Formula & Space group & Functional & Result \\
\hline
MgIBr & I4122 & DFT (r2SCAN) & volume of the unit cell (Z = 8) 1048 Å³; volume per atom 43.65 Å³ \\
ZrVCu4 & No. 216 & DFT (r2SCAN) & unit cell volume (24 atoms) 335.0 Å³ \\
Ag2CuCoO4 & No. 10 & r2SCAN+U & unit-cell volume 90.16 Å³; number of atoms in the cell 8 \\
ordered Ta0.25Nb0.75Sn2 & No. 89 & r2SCAN+rVV10 & volume of the conventional unit cell 266.0 Å³; number of atoms in the cell 12 \\
Ta3Nb3C2As4 & No. 164 & MACE-MPA-0 (machine-learned potential) & volume of the unit cell 186.1 Å³; number of formula units Z 1 \\
In4Al3N2Sb5 & No. 160 & MACE-MPA-0 (machine-learned potential) & unit cell volume (hexagonal axes) 1140 Å³; number of formula units Z 3 \\
BaZrWN4 & No. 11 & DFT (r2SCAN) & unit-cell volume 238.8 Å³; number of atoms in the cell 14 \\
AgGeSeS2 & No. 12 & r2SCAN+D3(BJ) & volume of the conventional unit cell 460.6 Å³; number of atoms in the cell 20 \\
Sr2NiH4 & No. 139 & PET-OMat-S (machine-learned potential) & unit-cell volume (Z = 2) 203.7 Å³ \\
PtWO4 & No. 2 & r2SCAN+U & volume of the unit cell 154.4 Å³; number of atoms in the cell 12 \\
chalcopyrite CuBSe2 & I-42d & MS1 & volume of the conventional unit cell (Z = 4) 268.6 Å³ \\
hcp Ta & P63/mmc & DFT (PBEsol) & unit cell volume (2 atoms) 36.10 Å³; volume per atom 18.05 Å³ \\
RaTe & No. 225 & r2SCAN+rVV10 & volume of the unit cell 375.4 Å³; number of atoms in the cell 8; volume per atom 46.93 Å³ \\
antiperovskite La3AlC & - & DFT (PBEsol) & cell volume (5 atoms) 135.4 Å³; volume per atom 27.09 Å³ \\
Cs6RbKHg4P4 & Cm & DFT (PBEsol) & unit cell volume 1472 Å³; number of atoms in the cell 32 \\
4H-Ag & - & DFT (PBEsol) & conventional cell volume 66.54 Å³; number of atoms in the cell 4 \\
SiB3N3H4 & No. 14 & r2SCAN+rVV10 & unit cell volume (44 atoms) 466.8 Å³ \\
LiBa2Cu3Sb4 & P-4m2 & DFT (r2SCAN) & unit cell volume (Z = 1) 241.6 Å³ \\
ordered InP0.8Sb0.2 & No. 119 & PET-MAD-S 1.6+D3(BJ) (machine-learned potential) & unit-cell volume (20 atoms) 539.6 Å³ \\
TlAlH4 & No. 140 & SevenNet-l3i5 (machine-learned potential) & unit cell volume (24 atoms) 304.5 Å³; volume per atom 12.69 Å³ \\
RuSbAs & No. 14 & PET-OMAD-S (machine-learned potential) & unit cell volume 232.8 Å³; number of atoms in the cell 12 \\
Mo3VS8 & No. 25 & rVV10 & unit cell volume 219.3 Å³; number of formula units Z 1 \\
defect chalcopyrite HgGa2S4 & I-4 & DFT (PBE) & unit cell volume 331.7 Å³; number of formula units Z 2; volume per atom 23.69 Å³ \\
infinite-layer SrCuO2 & - & DFT (r2SCAN) & unit cell volume 52.92 Å³; number of atoms in the cell 4 \\